Simulation summary

- AlNiCe in P-62m: DFT (r2SCAN) E_f -0.5 eV atom⁻¹
- Pm2NdPrN4 in P2/m: DFT (r2SCAN) ΔE(VB1–VB2) 0.00 eV
- Cr2La2O3Se2 in I4/mmm, on the lattice of La2Cr2O3S2: PET-OMat-S (machine-learned potential) (remark: without LO-TO splitting) highest phonon wavenumber at q = 0 (without LO–TO splitting) 515 1/cm
- Bi4Ni3Zr3 in I-43d: DFT (r2SCAN) bulk/shear modulus ratio 2.03, longitudinal sound velocity 4.22 km/s, speed of sound (transverse waves) 2.30 km/s, mean sound velocity vm 2.56 km/s, Debye temperature θD 280 K, minimum lattice contribution to the thermal conductivity 0.66 W/m-K
- P63/mmc NiSb(10-10)/C2/c Cu6Sn5(001) interface: r2SCAN+rVV10 shortest distance across the interface 2.46 angstrom, V_CPD 0.302 eV
- NbGaO4 in C2/m, (100) facet, outermost layer O, subsurface Nb, from the bulk band edges: DFT (r2SCAN) surface electron affinity 6.1 eV
- CoCuF4 in Cmmm: r2SCAN+U (remark: has imaginary modes; without LO-TO splitting) highest phonon wavenumber at q = 0 (without LO–TO splitting) 530 1/cm
- Nb2ZnAl3 in P63/mmc: DFT (r2SCAN) magnitude of CQ(Zn) 6.28 MHz, highest nuclear quadrupole resonance frequency of zinc 1.88 MHz, electric field gradient Vzz at Al 0.36 ×10²¹ V/m², electric field gradient asymmetry η at the aluminum nucleus 0.29, magnitude of CQ(Al) 1.26 MHz, highest nuclear quadrupole resonance frequency of aluminum 0.372 MHz
- Ni3TiTe4 in P-43m: DFT (r2SCAN) K0 42 GPa
- Ba2NaIO6 in Fm-3m, p-type transport: HSE06 + spin-orbit coupling Seebeck coefficient α for a doping density of 1e+18/cm³ at 600 K 829 uV/K, Seebeck coefficient α for a doping density of 1e+19/cm³ at 600 K 630 uV/K, Seebeck coefficient α for a doping density of 1e+20/cm³ at 600 K 432 uV/K, Seebeck coefficient α for a doping density of 1e+21/cm³ at 600 K 235 uV/K
- NaSrAs in P-62m, electrons: r2SCAN + spin-orbit coupling maximum S²σ/τ at 300 K for abs(S) ≥ 100 μV/K 1.5 ×10¹⁰ W/(m K² s), maximum S²σ/τ at 600 K for abs(S) ≥ 100 μV/K 7.9 ×10¹⁰ W/(m K² s), maximum S²σ/τ at 900 K for abs(S) ≥ 100 μV/K 23 ×10¹⁰ W/(m K² s)
- MoRu3P2 in Pmc21: DFT (r2SCAN) K0 272 GPa
- CH5PO3N2 in P-1: r2SCAN+rVV10 electric field gradient Vzz at C 4.06 ×10²¹ V/m², electric field gradient asymmetry η at the carbon nucleus 0.62, electric field gradient Vzz at P -4.52 ×10²¹ V/m², electric field gradient asymmetry η at the phosphorus nucleus 0.75
- Bi2CaO6 in P-31m: PBEsol, with the gap widened to HSE06's ε∞ (scissor-corrected to the HSE06 gap) 4.0, static dielectric constant with the band gap corrected to the HSE06 value 11.5
- K2TbTmS4 in P2/m: r2SCAN+rVV10 volume per atom 25 Å^3/atom
- Sn2GeSTe2 in P3m1: DFT (r2SCAN) electron effective mass 0.24 mₑ